Computed values

Task: estimate the r2SCAN+D3(BJ) result for C2H4N2S2 (space group No. 14) (at 2 GPa) (remark: doubtful).
Answer: hole mass (harmonic mean over directions) 2.443 m_e

Q: What does r2SCAN give for LiNb3O8 (space group No. 15)?
A: The hole mass (harmonic mean over directions) is 1.943 m_e and the highest zone-centre vibration of the computed cell is 890.9 cm⁻¹.

Q: What does PBEsol give for CoAsO4 (space group P2/m)?
A: The hole mass (harmonic mean over directions) is 4.147 m_e.

Q: What does MN15-L give for Mg4CdHgTe6 (space group No. 1)?
A: The hole mass (harmonic mean over directions) is 0.387 m_e.

Q: What does HSE06+D3 give for thiourea (CH4N2S) (space group No. 62) (+1.2% uniaxial strain along [001]) (remark: doubtful)?
A: The hole mass (harmonic mean over directions) is 1.397 m_e.

Task: estimate the SCAN result for BiSbSe3 (space group No. 12).
Answer: hole mass (harmonic mean over directions) 0.501 m_e

Q: What does HSE06+D3 give for C4H10NO5Re (space group No. 29) (at 1.5 GPa) (remark: doubtful)?
A: The hole mass (harmonic mean over directions) is 8.061 m_e.

Task: estimate the mBJ result for In2Ti2O7 (space group No. 12) (remark: doubtful).
Answer: hole mass (harmonic mean over directions) 2.019 m_e

Q: What does r2SCAN give for Cs2InBiI6 (space group No. 148)?
A: The hole mass (harmonic mean over directions) is 0.095 m_e.

Q: What does r2SCAN+rVV10 give for ZnMg3SeTe3 (space group Pmm2)?
A: The hole mass (harmonic mean over directions) is 0.698 m_e.

Task: estimate the PBEsol result for Zn5SeTe4 (space group Imm2).
Answer: hole mass (harmonic mean over directions) 0.196 m_e, shear modulus (Hill average) 24.92 GPa, Young's modulus (Hill average) 64.56 GPa, Poisson's ratio (Hill average) 0.295 and longitudinal speed of sound in a polycrystal 3.883 km/s

Task: estimate the LDA+U result for CdB2PbO6 (space group No. 148).
Answer: hole mass (harmonic mean over directions) 1.494 m_e

Task: estimate the r2SCAN result for NaMg2AlSeS3 (space group No. 8) (remark: doubtful).
Answer: hole mass (harmonic mean over directions) 1.821 m_e

Q: What does PBEsol give for Rb2NaFeBr6 (space group Fm-3m) (on the lattice of Cs2NaFeBr6) (remark: doubtful)?
A: The hole mass (harmonic mean over directions) is 1.363 m_e.

Task: estimate the vdW-DF-C09 result for Mg2CdZnS4 (space group No. 8).
Answer: hole mass (harmonic mean over directions) 0.678 m_e

Q: What does LDA give for ordered Zr0.75Ti0.25Se2 (space group No. 215) (remark: doubtful: the gap is so narrow that the bands may be inverted)?
A: The hole mass (harmonic mean over directions) is 0.269 m_e.

Task: estimate the N12 result for ordered LaSe0.5S1.5 (space group No. 44).
Answer: hole mass (harmonic mean over directions) 0.755 m_e and energy of mixing from LaSe2 and LaS2 in the Immm structure -20.49 meV/atom

Q: What does PBEsol give for ScSeO3Cl (space group No. 11) (remark: doubtful)?
A: The hole mass (harmonic mean over directions) is 1.786 m_e.

Task: estimate the MGGAC result for KNaTa2O6 (space group Fm-3m) (remark: doubtful).
Answer: hole mass (harmonic mean over directions) 1.530 m_e

Q: What does HSE06+D3(BJ) give for NaHSe (space group No. 12) (remark: doubtful)?
A: The hole mass (harmonic mean over directions) is 1.271 m_e.

Task: estimate the PBEsol result for TiWO5 (space group No. 26) (-0.75% uniaxial strain along [100]) (remark: doubtful).
Answer: hole mass (harmonic mean over directions) 1.790 m_e

Task: estimate the OFR2 result for Cu2GeS3 (space group Cmc21) (remark: doubtful).
Answer: hole mass (harmonic mean over directions) 0.948 m_e

Task: estimate the r2SCAN result for Cs3RbAg2Bi2 (space group No. 6).
Answer: hole mass (harmonic mean over directions) 1.765 m_e

Task: estimate the SG4 result for Rb2BaSnI6 (space group R3) (remark: doubtful).
Answer: hole mass (harmonic mean over directions) 1.222 m_e